Computed values

compound & symmetry & theory & result \\
\hline
La3BeVS7 & P63 & DFT-r2SCAN & mean phonon frequency 213 cm-1; Debye temperature of the mean phonon frequency 409 K; widest phonon gap 133 cm-1; zero point energy 39.6 meV/atom; isochoric specific heat at 298 K 0.384 J/(g K) \\
BaVO3 & P1 & r2SCAN+U & mean phonon frequency (Ba) 108 cm-1; mean phonon frequency (V) 295 cm-1; mean phonon frequency (O) 396 cm-1 \\
half-Heusler LuNiBi & F-43m & DFT-r2SCAN & mean phonon frequency 125 cm-1; Debye temperature of the mean phonon frequency 240 K; widest phonon gap 17 cm-1; zero point energy 23.3 meV/atom; isochoric specific heat at 298 K 0.163 J/(g K) \\
Ba2Ni(OH)6 & P21/c & r2SCAN+U & mean phonon frequency (Ba) 99 cm-1; mean phonon frequency (Ni) 199 cm-1; mean phonon frequency (O) 340 cm-1; mean phonon frequency (H) 1633 cm-1 \\
Cd3TeS2 & Fdd2 & r2SCAN+rVV10 & mean phonon frequency (Cd) 97 cm-1; mean phonon frequency (Te) 112 cm-1; mean phonon frequency (S) 244 cm-1 \\
Ba2Zn2Ga2Cr7Sn2O22 & P-3m1 & r2SCAN+U & mean phonon frequency 377 cm-1; Debye temperature of the mean phonon frequency 723 K; widest phonon gap 16 cm-1; zero point energy 70.1 meV/atom; isochoric specific heat at 298 K 0.460 J/(g K) \\
CeN & Fm-3m & DFT-r2SCAN & mean phonon frequency (Ce) 136 cm-1; mean phonon frequency (N) 289 cm-1 \\
ZrWO4 & I41/amd & r2SCAN+U & mean phonon frequency (Zr) 207 cm-1; mean phonon frequency (W) 170 cm-1; mean phonon frequency (O) 477 cm-1 \\
TlCu(CO3)(OH) & P63/m & r2SCAN+rVV10 & mean phonon frequency (Tl) 55 cm-1; mean phonon frequency (Cu) 203 cm-1; mean phonon frequency (H) 1649 cm-1; mean phonon frequency (C) 976 cm-1; mean phonon frequency (O) 483 cm-1 \\
β-KBiSe2 & - & r2SCAN+rVV10 & mean phonon frequency (K) 120 cm-1; mean phonon frequency (Bi) 72 cm-1; mean phonon frequency (Se) 117 cm-1 \\
SrCa2O3 & P-3m1 & DFT-r2SCAN & mean phonon frequency (Sr) 156 cm-1; mean phonon frequency (Ca) 228 cm-1; mean phonon frequency (O) 331 cm-1 \\
barium zinc niobate & P-3m1 & DFT-r2SCAN & mean phonon frequency (Ba) 107 cm-1; mean phonon frequency (Zn) 156 cm-1; mean phonon frequency (Nb) 254 cm-1; mean phonon frequency (O) 383 cm-1 \\
FrLaF4 & Pnma & DFT-r2SCAN & mean phonon frequency (Fr) 59 cm-1; mean phonon frequency (La) 141 cm-1; mean phonon frequency (F) 233 cm-1 \\
CsNdZnTe3 & Cmcm & r2SCAN+rVV10 & mean phonon frequency (Cs) 54 cm-1; mean phonon frequency (Nd) 97 cm-1; mean phonon frequency (Zn) 121 cm-1; mean phonon frequency (Te) 97 cm-1 \\
RbTbSe2 & R-3m & r2SCAN+rVV10 & mean phonon frequency (Rb) 83 cm-1; mean phonon frequency (Tb) 103 cm-1; mean phonon frequency (Se) 133 cm-1 \\
SnGe7 & P-43m & DFT-r2SCAN & mean phonon frequency (Sn) 142 cm-1; mean phonon frequency (Ge) 183 cm-1 \\
AlCrV2O6 & R3 & r2SCAN+U & mean phonon frequency (Al) 397 cm-1; mean phonon frequency (Cr) 310 cm-1; mean phonon frequency (V) 298 cm-1; mean phonon frequency (O) 474 cm-1 \\
Sr2CoSi2O7 & P-421m & r2SCAN+U & mean phonon frequency (Sr) 131 cm-1; mean phonon frequency (Co) 215 cm-1; mean phonon frequency (Si) 588 cm-1; mean phonon frequency (O) 474 cm-1 \\
GaTeCl & Pnnm & r2SCAN+rVV10 & mean phonon frequency (Ga) 172 cm-1; mean phonon frequency (Te) 115 cm-1; mean phonon frequency (Cl) 158 cm-1 \\
CoSbAsO6 & P-31c & r2SCAN+U & mean phonon frequency (Co) 176 cm-1; mean phonon frequency (Sb) 242 cm-1; mean phonon frequency (As) 315 cm-1; mean phonon frequency (O) 502 cm-1 \\
TiPd4Al5 & P4/mmm & DFT-r2SCAN & mean phonon frequency (Ti) 214 cm-1; mean phonon frequency (Pd) 111 cm-1; mean phonon frequency (Al) 262 cm-1 \\
ScCu4In & F-43m & DFT-r2SCAN & mean phonon frequency (Sc) 188 cm-1; mean phonon frequency (Cu) 164 cm-1; mean phonon frequency (In) 118 cm-1 \\
ErRu2Ge2 & I4/mmm & DFT-r2SCAN & mean phonon frequency (Er) 75 cm-1; mean phonon frequency (Ru) 186 cm-1; mean phonon frequency (Ge) 212 cm-1 \\
double perovskite Gd2ZnTiO6 & - & DFT-r2SCAN & mean phonon frequency (Gd) 127 cm-1; mean phonon frequency (Zn) 176 cm-1; mean phonon frequency (Ti) 318 cm-1; mean phonon frequency (O) 406 cm-1 \\